Crystal, Space group, Method, Result
wurtzite SiGe, P63mc, DFT-LDA, cell volume 83.27 Å³; number of atoms in the cell 4
vanadium dioxide(R), -, AM05, cell volume 58.22 Å³; number of atoms in the cell 6; volume per atom 9.703 Å³
orthorhombic NbNiB, Pnma, DFT (r2SCAN), cell volume 131.4 Å³; number of atoms in the cell 12
monoclinic FeCo4Ni2Pd, Pm, EAM (force field), cell volume 93.60 Å³; number of formula units Z 1
orthorhombic RbAgZnS2, Cmme, hybrid DFT (HSE06), cell volume (Z = 4) 522.2 Å³
K2CdGeO4, I-4, DFT (r2SCAN), cell volume (16 atoms) 266.7 Å³
TlCuO, Cmcm, DFT (PBEsol), cell volume (Z = 4) 212.1 Å³; volume per atom 17.67 Å³
tetragonal NaLiFe2As2, P4mm, MACE-MPA-0 (machine-learned potential), cell volume 94.76 Å³; number of formula units Z 1
Eu2PtBi, Cmcm, DFT (r2SCAN), cell volume (16 atoms) 469.9 Å³; volume per atom 29.37 Å³
hexagonal ZrIr3B2, P6/mmm, DFT (r2SCAN), cell volume 77.46 Å³; number of formula units Z 1
orthorhombic InAlS3, Cmc2_1, HSE06+D3, cell volume 449.6 Å³; number of atoms in the cell 20
rhombohedral NiSeS, R-3m, r2SCAN+rVV10, "cell volume (hexagonal axes, 18 atoms) 308.0 Å³"
trigonal Zr8NO2, P-3m1, DFT (PBEsol), cell volume (Z = 1) 198.4 Å³; volume per atom 18.03 Å³
FeVSbO6, P42nm, r2SCAN+U, cell volume 191.5 Å³; number of formula units Z 2; volume per atom 10.64 Å³
monoclinic Cs3PuCl7, Cm, r2SCAN+rVV10, cell volume 782.8 Å³; number of formula units Z 2
rhombohedral MnFe5Si4, R-3m, DFT (r2SCAN), cell volume (hexagonal axes) 312.0 Å³; number of atoms in the cell 30; volume per atom 10.40 Å³
C15 NaPt2, -, CHGNet 0.3.0 (machine-learned potential), cell volume 446.1 Å³; number of atoms in the cell 24
rhombohedral MgLa2ZrO6, R-3, hybrid DFT (HSE06), cell volume (hexagonal axes) 393.5 Å³; number of atoms in the cell 30
monoclinic Ga16W2O24Se3S, Pm, HSE06+D3, cell volume 533.1 Å³; number of formula units Z 1
rhombohedral Zr2V2C3, R3m, DFT (PBEsol), cell volume (hexagonal axes) 251.2 Å³; number of atoms in the cell 21
monoclinic BeZrN2, P2_1/c, DFT (r2SCAN), cell volume (Z = 4) 160.5 Å³
Zr2Ni2Sn, Cmmm, hybrid DFT (HSE06), cell volume (Z = 2) 174.1 Å³
monoclinic Mg6SeSTe4, Cm, DFT (r2SCAN), cell volume 570.9 Å³; number of atoms in the cell 24; volume per atom 23.79 Å³
triclinic TaSnS2Se2, P-1, HSE06+D3(BJ), cell volume (6 atoms) 132.8 Å³